1. OsTe2 (space group Pa-3): DFT (PBE) magnetic moment per formula unit 0.00 μB
2. triclinic Na2Tl3GaO4 (space group P1): DFT (r2SCAN) magnetic moment 0.00 μB per formula unit